When InBr (No. 221) is calculated with GLLB-SC, the reciprocal of the direction-averaged inverse hole effective mass is 0.314 m0. When As substituting for Se (site 6 of 6) in TiMo2Se6 (P3m1) (1 in 24) is calculated with rVV10, the density of states N(E) averaged over approximately EF ± 0.4 eV is 0.369 states/eV per atom. We ran DFT (r2SCAN) on the (101) AuSi2P3 surface (No. 9) and found that its surface energy per unit area is 0.63 J m⁻². We ran hybrid DFT (HSE06) on Ba3Te2S (Immm) and found that its optical dielectric constant is 4.99, its index of refraction is 2.23, its n_max − n_min is 0.005, its reflectivity below the band gap is 0.146 and its electronic polarizability αe is 32.3 Å³ per formula unit.